Calculated properties

Zr4Al2S (Amm2) by r2SCAN+rVV10 → ratio of the second-greatest to the greatest of the three principal plasma energies 0.49, share of sunlight that a flat surface absorbs 45 %, transmittance of daylight through a film 10 nm thick 28 %, plasmonic quality −ε1/ε2 at 633 nm 0.00, reflectance at 633 nm 51 %, contrast of the reflectance between polarisations at 633 nm 11 points
Sn₂Cu₂Th (P4/nmm) by r²SCAN → ratio of the second-greatest to the greatest of the three principal plasma energies 1, share of sunlight that a flat surface absorbs 41 %, transmittance of daylight through a film 10 nm thick 20 %, plasmonic quality −ε1/ε2 at 633 nm 0.00, reflectance at 633 nm 56 %, contrast of the reflectance between polarisations at 633 nm 4 points
Zr₂₄CrAl₃N₃₂ (P-3m1) by r²SCAN → ratio of the second-greatest to the greatest of the three principal plasma energies 1, share of sunlight that a flat surface absorbs 61 %, transmittance of daylight through a film 200 nm thick 0.00 %, plasmonic quality −ε1/ε2 at 555 nm 0.00, reflectance at 555 nm 33 %, contrast of the reflectance between polarisations at 555 nm 8 points
AlCoFe₂ (Immm) by r²SCAN → ratio of the second-greatest to the greatest of the three principal plasma energies 0.96, share of sunlight that a flat surface absorbs 39 %, transmittance of daylight through a film 200 nm thick 0.00 %, plasmonic quality −ε1/ε2 at 555 nm 0.00, reflectance at 555 nm 49 %, contrast of the reflectance between polarisations at 555 nm 5 points
HgGeSe (Cmme) by r2SCAN+rVV10 → ratio of the second-greatest to the greatest of the three principal plasma energies 0.84, share of sunlight that a flat surface absorbs 43 %, transmittance of daylight through a film 200 nm thick 0.00 %, plasmonic quality −ε1/ε2 at 555 nm 0.20, reflectance at 555 nm 59 %, contrast of the reflectance between polarisations at 555 nm 38 points
Cr₄GeSe₈ (F-43m) by r²SCAN (remark: only rough, in a semimetal) → ratio of the second-greatest to the greatest of the three principal plasma energies 0.79